Formula  Symmetry  Functional  Result
SnSiMoO6  R3  rev-vdW-DF2  cell volume V (hexagonal axes, 27 atoms) 308.6 Å³
Zr6CN5  #164  r2SCAN  unit-cell volume 146.8 Å³; number of formula units Z 1